Simulation summary

Calculations on orthorhombic Hf₂Rh₃Pd₃ (Pmmm, #47) with r²SCAN yield an elastic tensor component C11 of 309 GPa, an elastic tensor component C12 of 162 GPa, an elastic tensor component C13 of 173 GPa, an elastic tensor component C22 of 307 GPa, an elastic tensor component C23 of 163 GPa and an elastic tensor component C33 of 304 GPa. Calculations on tetragonal Cs₃Sn₂Br₇ (I4/mmm, #139) with r2SCAN+rVV10 yield an elastic tensor component C11 of 46.2 GPa, an elastic tensor component C12 of 4.8 GPa, an elastic tensor component C13 of 7.7 GPa, an elastic tensor component C33 of 36.5 GPa, an elastic tensor component C44 of 3.2 GPa and an elastic tensor component C66 of 4.4 GPa.